Calculated properties

crystal; space group; theory; result
rhombohedral lithium tantalum niobium oxide (Li2TaNbO6); R-3; SevenNet-l3i5 (machine-learned potential); "cell volume (hexagonal axes) 331.0 Å³; number of formula units Z 3"
orthorhombic Co8 Ge3 Si1; Imm2; DFT-PBEsol; "volume of the unit cell 261.6 Å³; number of formula units Z 2"